ordered CsInAs0.75P0.25 (No. 1); MACE-MPA-0 (machine-learned potential); cell volume per atom: 35.9 Å³/atom
AuSrP (No. 119); PBEsol; D(E) averaged from about 0.4 eV below to about 0.4 eV above EF: 0.238 states/eV per atom
AlAgGe2O6 (No. 15), O_i; r2SCAN with HSE06 band edges (remark: further charges may be stable); (-1/-2) defect level above the top of the valence band: 2.12 eV; (-1/-2) defect level below the bottom of the conduction band: 1.12 eV
(001) Zr2Si surface (No. 140); r2SCAN; surface energy γ: 2.12 J/m²
Zn5Ni4Nb (No. 123); r2SCAN; Nb 4d partial density of states at the Fermi level per eV per Nb atom: 0.91; Ni 3d partial density of states at the Fermi level per eV per Ni atom: 0.68; Zn 3d partial density of states at the Fermi level per eV per Zn atom: 0.013
monolayer BiOI on Ag(111); r2SCAN+rVV10; unrelaxed work of adhesion: 0.459 J/m²; interfacial spacing: 2.99 Å; contact work function: 4.45 eV; change in E_vac after adding the 2D layer: -0.252 eV
Li4MoO5 (C2/c), (010) surface; r2SCAN+U; surface energy γ: 0.74 J/m²
alpha-Al2O3 (No. 167), H_i-C_Al pair; r2SCAN (remark: the host may rearrange around C_Al–H_i(-3); the host may rearrange around C_Al(-2)); pair binding energy (C_Al^{-2} + H_i^{-1} ⇌ (C_Al-H_i)^{-3}, energy cost of separating the pair): 3.39 eV
Zr2TeO6 (No. 14); r2SCAN; volumetric mass density: 6.11 g cm⁻³; energy relative to competing phases: 58 meV per atom; cohesive energy per atom: 6.21 eV/atom
LiCmTe2 (No. 166); r2SCAN+rVV10; formation energy from the elements: -1.43 eV/atom
In4Ga3AlSb8 (P-4m2); PBEsol; formation energy from the elements: -0.08 eV/atom
RuRhPt2 (P4mm); r2SCAN; ruthenium 4d occupation number per atom: 7.1; EF-referenced center of mass of the occupied Ru 4d partial DOS: -3.28 eV; rhodium 4d occupation number per atom: 8.1; EF-referenced center of mass of the occupied Rh 4d partial DOS: -3.26 eV; platinum 5d occupation number per atom: 8.9; EF-referenced center of mass of the occupied Pt 5d partial DOS: -3.67 eV